A B substitutional on C (B_{C}) in Mg2C3 in No. 58 (2a (0, 0, 0)) was studied in HSE06 (remark: further charges may be stable), where its acceptor ionization energy (-1/0) equals 0.56 eV and its (-1/0) acceptor level below the conduction band equals 1.86 eV.